{"compound": "Ti3Cr2N5 (001) surface", "space_group": "Immm", "system": "21.9 Å thin film", "method": "PBEsol+DMFT", "calculated electronic band gap [eV]": 0.00}
{"compound": "NpAsTe", "space_group": "P4/nmm", "system": "+3% uniaxial strain along [001], other dimensions held", "method": "DFT (LDA)", "calculated electronic band gap [eV]": 0.00}
{"compound": "LaBi3O6", "space_group": "Ia-3", "method": "DFT-r2SCAN", "calculated electronic band gap [eV]": 3.11}
{"compound": "C10H24Cl4CuN4S2", "space_group": "P-1", "method": "DFT-HSE06", "calculated electronic band gap [eV]": 3.04}
{"compound": "C16H9MnO6", "space_group": "P-1", "method": "DFT-HSE06", "calculated electronic band gap [eV]": 3.54}
{"compound": "Ag2FeSiS4", "space_group": "Pc", "system": "spins up-up-down-down", "method": "DFT-r2SCAN", "calculated electronic band gap [eV]": 0.59}
{"compound": "PbGeS2", "space_group": "Pmc21", "method": "DD-RSH-CAM with spin-orbit coupling", "calculated electronic band gap [eV]": 1.07}
{"compound": "PdNiSn", "space_group": "P4/nmm", "method": "HISS", "calculated electronic band gap [eV]": 0.00}
{"compound": "Tb2Te4O11", "space_group": "C2/c", "method": "DFT-HSE06", "remark": "4f levels left out", "calculated electronic band gap [eV]": 4.63}
{"compound": "Mg2V2O7", "space_group": "P-3", "method": "DFT-HSE06", "calculated electronic band gap [eV]": 3.55}
{"compound": "In7B6Se6", "space_group": "R-3", "method": "DFT-HSE06", "calculated electronic band gap [eV]": 0.54}
{"compound": "CoAl2", "space_group": "I4/mmm", "method": "DFT-HSE06", "calculated electronic band gap [eV]": 0.00}